Computed values

Task: estimate the r2SCAN with spin–orbit coupling result for Cs2Li2HfPo4 (C222).
Answer: valence-band spin splitting 17 meV, valence-band spin-splitting constant 0.29 eV Å, conduction-electron spin splitting 13 meV and conduction-band spin-splitting constant α 0.27 eV Å

Task: estimate the r2SCAN with spin–orbit coupling result for C11H11NOS2 (P-1).
Answer: valence-band spin splitting 0.00 meV, valence-band spin-splitting constant 0.00 eV Å, conduction-electron spin splitting 0.00 meV and conduction-band spin-splitting constant α 0.00 eV Å

Q: What does r2SCAN with spin–orbit coupling give for C13H19N5O3 (P-1)?
A: The valence-band spin splitting is 0.00 meV, the valence-band spin-splitting constant is 0.00 eV Å, the conduction-electron spin splitting is 0.00 meV and the conduction-band spin-splitting constant α is 0.00 eV Å.

Q: What does r2SCAN with spin–orbit coupling give for H12 Li4 N6 Zn1 (C2221)?
A: The valence-band spin splitting is 0.00 meV and the conduction-electron spin splitting is 0.00 meV.

Q: What does r2SCAN with spin–orbit coupling give for Ge1 K1 Se3 (P-1)?
A: The valence-band spin splitting is 0.00 meV, the valence-band spin-splitting constant is 0.00 eV Å, the conduction-electron spin splitting is 0.00 meV and the conduction-band spin-splitting constant α is 0.00 eV Å.

Q: What does r2SCAN with spin–orbit coupling give for MgInSb (Pnma)?
A: The valence-band spin splitting is 0.00 meV, the valence-band spin-splitting constant is 0.00 eV Å, the conduction-electron spin splitting is 0.00 meV and the conduction-band spin-splitting constant α is 0.00 eV Å.

Task: estimate the r2SCAN with spin–orbit coupling result for In1 Na1 S1 Se1 (I212121).
Answer: valence-band spin splitting 5 meV, valence-band spin-splitting constant 0.12 eV Å and conduction-electron spin splitting 0.00 meV

Q: What does r2SCAN with spin–orbit coupling give for C6H4BrCu2N5 (Cc)?
A: The valence-band spin splitting is 29 meV, the valence-band spin-splitting constant is 0.18 eV Å and the conduction-electron spin splitting is 0.00 meV.

Q: What does r2SCAN with spin–orbit coupling give for Cd1 F10 Sr4 (I4/m)?
A: The valence-band spin splitting is 0.00 meV, the valence-band spin-splitting constant is 0.00 eV Å, the conduction-electron spin splitting is 0.00 meV and the conduction-band spin-splitting constant α is 0.00 eV Å.

Q: What does r2SCAN with spin–orbit coupling give for P2 Pb1 Rb2 S6 (R-3m)?
A: The valence-band spin splitting is 0.00 meV, the valence-band spin-splitting constant is 0.00 eV Å, the conduction-electron spin splitting is 0.00 meV and the conduction-band spin-splitting constant α is 0.00 eV Å.

Q: What does r2SCAN with spin–orbit coupling give for Bi1 La1 S3 (P21/m)?
A: The valence-band spin splitting is 0.00 meV, the valence-band spin-splitting constant is 0.00 eV Å, the conduction-electron spin splitting is 0.00 meV and the conduction-band spin-splitting constant α is 0.00 eV Å.

Q: What does r2SCAN with spin–orbit coupling give for InPaSe3 (Cmcm)?
A: The valence-band spin splitting is 0.00 meV, the valence-band spin-splitting constant is 0.00 eV Å, the conduction-electron spin splitting is 0.00 meV and the conduction-band spin-splitting constant α is 0.00 eV Å.

Task: estimate the r2SCAN with spin–orbit coupling result for Fr2 Hg1 Se1 (Fm-3m).
Answer: valence-band spin splitting 0.00 meV, valence-band spin-splitting constant 0.00 eV Å, conduction-electron spin splitting 0.00 meV and conduction-band spin-splitting constant α 0.00 eV Å

Task: estimate the r2SCAN with spin–orbit coupling result for CaI2·2H2O (C2/m).
Answer: valence-band spin splitting 0.00 meV, valence-band spin-splitting constant 0.00 eV Å, conduction-electron spin splitting 0.00 meV and conduction-band spin-splitting constant α 0.00 eV Å

Q: What does r2SCAN with spin–orbit coupling give for O1 P2 Sr4 (P21/m)?
A: The valence-band spin splitting is 0.00 meV, the valence-band spin-splitting constant is 0.00 eV Å, the conduction-electron spin splitting is 0.00 meV and the conduction-band spin-splitting constant α is 0.00 eV Å.

Q: What does r2SCAN with spin–orbit coupling give for C4H6Ag2F6O7S2 (P-1)?
A: The valence-band spin splitting is 0.00 meV, the valence-band spin-splitting constant is 0.00 eV Å, the conduction-electron spin splitting is 0.00 meV and the conduction-band spin-splitting constant α is 0.00 eV Å.